Computed values

| compound | symmetry | functional | result |
|---|---|---|---|
| Si4GeC3 | P-43m | PW91 | cell volume V 105.0 Å³; number of atoms in the cell 8 |
| Ir2Pt7B | P-6m2 | r2SCAN | cell volume V (10 atoms) 142.7 Å³ |
| CsCl-type ScPd | - | LDA | cell volume V 33.63 Å³; number of atoms in the cell 2 |
| ZrTi2Al4 | I4/mmm | r2SCAN | cell volume V 240.4 Å³; number of atoms in the cell 14 |